Computed values

crystal	symmetry	theory	result
UHg$_{2}$TlF$_{6}$	Fm$\bar{3}$m	r2SCAN+U	number of 6d electrons per uranium atom in filled states 1.4; occupied U 6d band center relative to the valence band maximum -5.04 eV; number of 5f electrons per uranium atom in filled states 2.4; occupied U 5f band center relative to the valence band maximum -2.72 eV; number of 2p electrons per fluorine atom in filled states 5.4; occupied F 2p band center relative to the valence band maximum -4.23 eV
Rb$_{2}$NaCmF$_{6}$	I4/m	r²SCAN	number of 2p electrons per fluorine atom in filled states 5.7; occupied F 2p band center relative to the valence band maximum -3.34 eV
Fe$_{11}$CrSi$_{4}$	R$\bar{3}$m	r²SCAN	number of 3d electrons per chromium atom in filled states 5.2; occupied Cr 3d band center relative to the Fermi level -2.71 eV; number of 3d electrons per iron atom in filled states 6.9; occupied Fe 3d band center relative to the Fermi level -2.52 eV; number of 3p electrons per silicon atom in filled states 3.2; occupied Si 3p band center relative to the Fermi level -4.77 eV
Y6CuS4	Cmcm	r²SCAN	number of 4d electrons per yttrium atom in filled states 2.1; occupied Y 4d band center relative to the Fermi level -2.91 eV; number of 3d electrons per copper atom in filled states 9.7; occupied Cu 3d band center relative to the Fermi level -3.06 eV; number of 3p electrons per sulfur atom in filled states 4.6; occupied S 3p band center relative to the Fermi level -5.39 eV
ZrSc$_{2}$La	P4/mmm	r²SCAN	number of 4d electrons per zirconium atom in filled states 3.3; occupied Zr 4d band center relative to the Fermi level -1.05 eV
In$_{3}$LaBa$_{2}$	Cmmm	r²SCAN	number of 5s electrons per indium atom in filled states 1.5; occupied In 5s band center relative to the Fermi level -5.13 eV; number of 5p electrons per indium atom in filled states 2.4; occupied In 5p band center relative to the Fermi level -1.23 eV
In3Bi	P4/mmm	r2SCAN+rVV10	number of 5s electrons per indium atom in filled states 1.4; occupied In 5s band center relative to the Fermi level -4.30 eV; number of 5p electrons per indium atom in filled states 1.6; number of 6s electrons per bismuth atom in filled states 1.8; occupied Bi 6s band center relative to the Fermi level -10.52 eV; number of 6p electrons per bismuth atom in filled states 3.0
AlSc$_{5}$	P4/mmm	r²SCAN	number of 3d electrons per scandium atom in filled states 1.9; occupied Sc 3d band center relative to the Fermi level -0.98 eV; number of 3p electrons per aluminum atom in filled states 2.6; occupied Al 3p band center relative to the Fermi level -2.21 eV